{"formula": "inverse Heusler Fe2CoSi", "sg": "F-43m", "xc": "r²SCAN", "volume of the unit cell (16 atoms) [Å³]": 172.5, "volume per atom [Å³]": 10.78}
{"formula": "NaSe", "sg": "R3m", "xc": "vdW-DF2", "volume of the unit cell (hexagonal axes, 12 atoms) [Å³]": 326.5}
{"formula": "Bi2Ge2Se5", "sg": "P-3m1", "xc": "r²SCAN+D4", "volume of the unit cell (9 atoms) [Å³]": 237.8}
{"formula": "Sc2Ru2Al", "sg": "Immm", "xc": "PBEsol", "volume of the unit cell (10 atoms) [Å³]": 172.0, "volume per atom [Å³]": 17.20}
{"formula": "AlGa3P4", "sg": "P-43m", "xc": "optB88-vdW", "volume of the unit cell (8 atoms) [Å³]": 168.0, "volume per atom [Å³]": 21.00}
{"formula": "AuAlSe2", "sg": "R3m", "xc": "PBE", "volume of the unit cell (hexagonal axes) [Å³]": 323.4, "number of atoms in the cell": 12}
{"formula": "Nb2Ni", "sg": "I4/mcm", "xc": "r²SCAN", "volume of the unit cell (12 atoms) [Å³]": 186.9}
{"formula": "Fe2CoPt2Ni", "sg": "P4mm", "xc": "MACE-MPA-0 (machine-learned potential)", "volume of the unit cell (Z = 1) [Å³]": 79.14}
{"formula": "ZnGaPS", "sg": "Pmm2", "xc": "r²SCAN", "volume of the unit cell [Å³]": 239.4, "number of atoms in the cell": 12, "volume per atom [Å³]": 19.95}
{"formula": "SrRh5Sb3", "sg": "Cmcm", "xc": "r²SCAN", "volume of the unit cell [Å³]": 722.2, "number of atoms in the cell": 36}
{"formula": "MgCdSn2O6", "sg": "R3", "xc": "SevenNet-0+D3(BJ) (machine-learned potential)", "volume of the unit cell (hexagonal axes) [Å³]": 369.4, "number of formula units Z": 3}
{"formula": "La3Pt3Bi4", "sg": "I-43d", "xc": "PBEsol", "volume of the unit cell [Å³]": 1032, "number of formula units Z": 4, "volume per atom [Å³]": 25.79}